Crystal; Space group; Method; Chlorine electric field gradient (Vzz) [×10²¹ V/m²]; Chlorine electric field gradient (EFG) asymmetry parameter; Absolute value of the nuclear quadrupole coupling constant of chlorine [MHz]; Highest pure quadrupole resonance frequency of chlorine [MHz]
CsHICl; Pm, no. 6; r2SCAN+rVV10; 21.2; 0.08; 41.9; 21.0